Calculated properties

crystal  space group  theory  result
CaC2-type BaO2  -  HSE06  volume of the conventional unit cell 99.30 Å³; number of atoms in the cell 6
ordered Cd0.6Zn0.4Te  I-4m2, #119  GGA-PBEsol  conventional cell volume (20 atoms) 631.6 Å³; volume per atom 31.58 Å³
La5Fe3O12  P1, #1  GGA-PBE  unit cell volume (20 atoms) 281.8 Å³; volume per atom 14.09 Å³
Ba4RuO6  I4/mmm, #139  r²SCAN  unit cell volume (Z = 2) 385.7 Å³